At the OFR2 level, Nb5Si3 in I4/mcm shows an enthalpy of formation of -0.69 eV atom⁻¹. In experiments on it, the formation enthalpy is -485.3 kJ/mol (298 K).
At the r²SCAN level, Ca2IrAl3 in #194 shows an enthalpy of formation of -0.65 eV atom⁻¹.
At the r²SCAN+D3(BJ) level, I8Br3Cl in P1 shows an enthalpy of formation of -0.39 eV atom⁻¹.
According to r²SCAN+U, CoGaTeO6 in #15 has an enthalpy of formation of -1.37 eV atom⁻¹.
At the LAK level, Hf3B4 in #71 (remark: doubtful: it includes the strain energy of another functional's geometry) shows an enthalpy of formation of -0.87 eV atom⁻¹.
According to r²SCAN, Ag3Sn in #44 has an enthalpy of formation of 0.06 eV atom⁻¹. As measured, Ag3Sn (ε, Pmmn) has a formation enthalpy of -16.7 kJ/mol, or -0.0433 eV/atom (298 K, nominal composition Ag0.744Sn0.256, tin solution calorimetry).
According to r²SCAN, Ga4SiGeS2 in #82 has an enthalpy of formation of -0.37 eV atom⁻¹.
At the GGA-PBEsol level, RuPt in #187 shows an enthalpy of formation of 0.12 eV atom⁻¹.
According to r²SCAN, CaRhSi3 in I4mm has an enthalpy of formation of -0.64 eV atom⁻¹.
According to r²SCAN, Pt2VGa in #123 has an enthalpy of formation of -0.62 eV atom⁻¹.
According to rVV10, B11 TiAu has an enthalpy of formation of -0.42 eV atom⁻¹.
According to r²SCAN, BaLa2Ru2Ge2O in #129 has an enthalpy of formation of -1.22 eV atom⁻¹.